DFT results

intermetallic YPt2In7 (space group I4/mmm, No. 139)
functional: r²SCAN
mean Bader charge on yttrium atoms: 1.48 e
mean Bader charge on platinum atoms: -1.36 e
mean Bader charge on indium atoms: 0.18 e

potassium sodium cadmium telluride KNaCdTe2 (space group I-4m2, No. 119)
functional: r²SCAN+rVV10
electron effective mass for density of states calculations: 0.19 m0
conduction band effective density of states N_c at 300 K: 2e+18 per cm³
gap to the next-higher conduction band: 1.43 eV
effective mass of a hole (m*_h): 0.56 m0
hole density-of-states effective mass: 2.4 m0
valence band effective density of states N_v at 300 K: 9.3e+19 per cm³

Ge/MgS interface, coherently strained to (110)-oriented Ge
functional: HSE06 + spin-orbit coupling
remark: this method failed a lab check: barrier for electrons
conduction band offset ΔE_c (positive if lower in Ge): 0.501 eV

intermetallic SrLa2Ir (space group R3m, No. 160)
functional: r²SCAN
ω_p: 2.64 eV
Fermi-surface rms average of v_F: 3.73 ×10⁵ m/s
ρλ: 27.7 ×10⁻¹⁶ Ω m²
lowest Drude plasma frequency: 2.61 eV
max. plasma freq.: 2.70 eV
resistivity × MFP along the best axis: 26.0 ×10⁻¹⁶ Ω m²

KCrAs2O7 (space group P-1, No. 2)
functional: r²SCAN+U
electric field gradient V_zz at Cr: 1.48 ×10²¹ V/m²
asymmetry parameter of the electric field gradient at Cr: 0.18
size of the Cr NMR quadrupolar coupling C_Q: 5.38 MHz
highest Cr NQR frequency: 2.70 MHz

potassium gold phosphide K2AuP (space group Cmcm, No. 63), n-type conduction
functional: r²SCAN + spin-orbit coupling
remark: The undoped crystal's own electrons and holes change the coefficient by 10 μV/K or more up to 10¹⁸ per cm³ at 900 K, and the second set's often at heavier doping and lower temperature too. Those values hang on the gap, and on giving electrons and holes the same relaxation time. r2SCAN usually makes a gap too narrow. HSE06 gives these bands a gap of 1.41 eV
900 K Seebeck coefficient when doped to 1e+18 carriers per cubic centimeter: -534 μV/K
900 K Seebeck coefficient when doped to 1e+19 carriers per cubic centimeter: -353 μV/K
900 K Seebeck coefficient when doped to 1e+20 carriers per cubic centimeter: -178 μV/K
900 K Seebeck coefficient when doped to 1e+21 carriers per cubic centimeter: -73 μV/K

RbCaZrF7 (space group Cmcm)
functional: r²SCAN shifted to the HSE06 gap
n_∞: 1.45
electronic dielectric constant: 2.11
refractive index at a wavelength of 589 nm: 1.46
birefringence in the long-wavelength limit: 0.011
589 nm birefringence: 0.011
V_d: 90

mercury manganese iodide HgMn3I8 (space group R-3m, No. 166)
functional: r²SCAN+U+rVV10
Hg 5d PDOS per atom integrated over occupied states: 10
Hg 5d-band center vs. VBM (occupied states): -6.26 eV
Mn 3d PDOS per atom integrated over occupied states: 5.2
Mn 3d-band center vs. VBM (occupied states): -3.90 eV
I 5p PDOS per atom integrated over occupied states: 5.5
I 5p-band center vs. VBM (occupied states): -1.89 eV